Crystal  Space group  System  Functional  Remark  net spin moment [μB/atom]  lab value
CuNiRh  P3m1  -  HSE06 hybrid DFT  -  0.48  -
PuSb  Fm-3m  (001) surface, 12.3 Å film  BLYP  -  2.51  -
FeS  P-6m2  -  HSE06 hybrid DFT  not the ground state  1.91  -
MnPSiO  Pmc21  -  DFT (PBEsol)  -  0.92  -
Mn3Pt2Fe3  R-3m  at 1.5 GPa  HSE06 hybrid DFT  not the ground state; doubtful: the run may have ended in a false, metastable or unconverged electronic or spin state  2.21  -
Al3Co4Fe  P4/mmm  -  r2SCAN meta-GGA  the magnetic order is undecided  0.68  -
HfCoNa2F8  Cmmm  -  r2SCAN+U  -  0.25  -
Co3Al2  P4/mmm  +0.5% biaxial strain in the (001) plane  DFT-LDA  -  0.37  -
TcMn31N32  I4/mmm  -  r2SCAN meta-GGA  -  0.02  -
GaKSe2  I-4m2  -  HSE06+D3  -  0.00  -
GaVMn2  P4/mmm  -  r2SCAN meta-GGA  -  1.10  GaVMn2 (L2_1, Fm-3m): saturation moment per atom = 0.415 μB
TaLa3SeS6  P63  -  r2SCAN meta-GGA  -  0.00  -
Zr8Ag32Se31S  Cm  -  HSEsol  -  0.00  -
FeSc  Fd-3m  -  r2SCAN meta-GGA  -  0.82  -
HfCuF6  C2/m  -  r2SCAN+U  -  0.00  -
CdI2-type vanadium diiodide  P-3m1  uniaxially strained by +3% along [1-100], zero transverse strain  HSE06+D3  -  1.00  -